First-principles data

Task: estimate the DFT-r2SCAN result for trigonal Rb₂Cd₂Si₂O₇ (space group P3̄1m).
Answer: m*_DOS (electrons) 0.40 m₀, Nc at 300 K 6.4e+18 per cm³, energy separation to the next conduction band 3.78 eV, mh 2.2 m₀, mdh* 3.7 m₀ and 300 K effective density of valence-band states NV 1.8e+20 per cm³

Task: estimate the DFT-r2SCAN result for monoclinic Li₅TaO₅ (001) (space group C2/m) (terminated by half a plane of Li over Li and O).
Answer: energy of filled surface states above the top of the valence band 0.14 eV and tensile surface stress τ averaged over in-plane directions 0.2 N/m

Task: estimate the DFT-r2SCAN result for orthorhombic V₁₂MnAl₃ (space group Pmmm).
Answer: MFA critical temperature Tc 509 K and Weiss constant θ -536 K

Task: estimate the DFT-r2SCAN result for tetragonal NaYCr₂O₈ (space group I4̄m2).
Answer: ∂Eg/∂p -8.5 meV/GPa, calculated band-gap deformation potential dE_g/d ln V 0.72 eV, calculated derivative of the smallest direct gap with respect to ln V 0.72 eV and inverse volume compressibility 84.6 GPa

Q: What does DFT-HSE06 give for the point defect Znᵢ in amorphous O₆₆.₆₇Hf₃₃.₃₃ (remark: this method failed its lab check; a learned potential made the glass)?
A: The standard deviation over sites of the +2/+1 transition level above the valence band edge is 0.24 eV, the standard deviation over sites of the +1/0 transition level above the valence band edge is 0.14 eV and the standard deviation over sites of the +2/0 transition level above the valence band edge is 0.18 eV.

Task: estimate the DFT-HSE06 result for rhombohedral Ni₄TiGeO₈ (space group R3m).
Answer: calculated smallest direct gap 2.99 eV, density 5.56 g/cc and energy above the convex hull of competing phases 79 meV per atom

Task: estimate the DFT-PBEsol result for tetragonal FeMnNi (space group I4mm) (remark: doubtful).
Answer: net spin moment 0.19 μ_B/atom

Task: estimate the DFT-PBEsol result for tetragonal Cs₂SnCl₅Br (space group I4mm) (remark: without LO-TO splitting).
Answer: highest-frequency Γ mode without LO–TO splitting 292 1/cm

Q: What does DFT-r2SCAN give for a 2D sheet of WSeTe (remark: doubtful)?
A: The EA is 3.33 eV.

Task: estimate the r2SCAN+U result for monoclinic TlCr₂SnO₈ (space group C2/m).
Answer: μ_Cr 0.43 μB

Task: estimate the r2SCAN with the coupling to phonons result for cubic Pd₃S₄ (space group Fd3̄m).
Answer: Sommerfeld coefficient γ (r2SCAN, SOC-corrected where applicable) 5.47 mJ/(mol K²)

Task: estimate the DFT-PBEsol result for Pd3AuZn (space group C2/c).
Answer: mean atomic volume 14.8 Å3/atom